{"formula": "La3Mg2As2S2", "sg": "R-3m", "xc": "r2SCAN+rVV10, from the optical spectrum", "free-carrier plasma energy [eV]": 3.21}
{"formula": "Mg3Pt3Ge4", "sg": "Im-3m", "xc": "r2SCAN, from the optical spectrum", "free-carrier plasma energy [eV]": 3.31}
{"formula": "orthorhombic CrB", "xc": "r2SCAN, from the optical spectrum", "free-carrier plasma energy [eV]": 3.57}
{"formula": "Fe7Ga", "sg": "I4/mmm", "xc": "r2SCAN+rVV10, from the optical spectrum", "free-carrier plasma energy [eV]": 4.64}
{"formula": "RbRhBi3", "sg": "P21/m", "xc": "r2SCAN+rVV10, from the optical spectrum", "free-carrier plasma energy [eV]": 2.80}
{"formula": "La4In2O", "sg": "I4/mmm", "xc": "r2SCAN, from the optical spectrum", "free-carrier plasma energy [eV]": 1.59}
{"formula": "MgHfZrN3", "sg": "Imm2", "xc": "r2SCAN, from the optical spectrum", "free-carrier plasma energy [eV]": 5.16}
{"formula": "Mn6AlSi", "sg": "P4/mmm", "xc": "r2SCAN, from the optical spectrum", "free-carrier plasma energy [eV]": 3.27}
{"formula": "MnCo2Ga4", "sg": "P4/mmm", "xc": "r2SCAN, from the optical spectrum", "free-carrier plasma energy [eV]": 1.95}
{"formula": "Fe4CoAl", "sg": "P4/mmm", "xc": "r2SCAN, from the optical spectrum", "free-carrier plasma energy [eV]": 5.30}